Simulation summary

rigid-ion Morse (force field) predicts that Ti2NiCoCa6O12 (No. 155) has a conventional cell volume (hexagonal axes) of 802.0 Å³, a number of atoms in the cell of 66 and a volume per atom of 12.15 Å³.
r2SCAN+U gives V3MnZn2O8 (No. 12) a conventional cell volume (Z = 2) of 298.8 Å³.
B3LYP gives Ti2PbO6 (No. 12) a conventional cell volume of 221.0 Å³ and a number of formula units Z of 2.
PET-OMat-S (machine-learned potential) predicts that GeSi3O8 (No. 143) has a conventional cell volume of 199.5 Å³, a number of formula units Z of 1 and a volume per atom of 16.63 Å³.
MACE-MPA-0+D3(BJ) (machine-learned potential) gives SnAl2CdO6 (No. 164) a conventional cell volume (Z = 1) of 116.5 Å³.
r2SCAN+D3(BJ)-ATM predicts that HgSrPI (No. 25) has a conventional cell volume of 135.4 Å³, a number of atoms in the cell of 4 and a volume per atom of 33.86 Å³.
r2SCAN+D3(BJ) gives gallium(II) sulfide (No. 166) a conventional cell volume (hexagonal axes) of 258.0 Å³ and a number of atoms in the cell of 12.
r2SCAN+rVV10 gives manganese sulfate (No. 63) a conventional cell volume (Z = 4) of 283.2 Å³.